Computed values

r²SCAN+rVV10 gives PbY2Mn3Te14 (lead yttrium manganese telluride) (P4mm) (wavelength: 633, thickness: 10) a reflectance difference between polarizations at 633 nm of 44 points and a CIELAB a* − b* of 26. DFT-r2SCAN gives Ca11Bi2O11 (Pmna) a reflectance difference between polarizations at 633 nm of 31 points.